DFT results

[r2SCAN+rVV10] MoSnHfTe6 (space group P3, no. 143): unit cell volume (Z = 4) = 1107 Å³, volume per atom = 30.76 Å³
[r²SCAN] GaLiSi2O6 clinopyroxene (space group C2/c, no. 15): unit cell volume = 406.4 Å³, number of atoms in the cell = 40
[PBE+D3(BJ)] NbAlSb2Cl2 (space group P2/m, no. 10): volume of the conventional unit cell = 138.7 Å³, number of atoms in the cell = 6
[LDA] CuAgLaCa (space group F-43m, no. 216): unit cell volume = 363.9 Å³, number of formula units Z = 4
[rev-vdW-DF2] Re3S2Se2Te2 (space group P3m1): cell volume (9 atoms) = 192.4 Å³
[r²SCAN] In6AsO12 (space group R-3, no. 148): volume of the conventional unit cell (hexagonal axes, Z = 3) = 680.6 Å³, volume per atom = 11.94 Å³
[MACE-MPA-0 (machine-learned potential)] YLu3Co4C4 (space group I-42m): volume of the conventional unit cell = 346.3 Å³, number of formula units Z = 2
[PBEsol+D3(BJ)] RbSe (space group P-6m2, no. 187): volume of the conventional unit cell (4 atoms) = 137.3 Å³, volume per atom = 34.32 Å³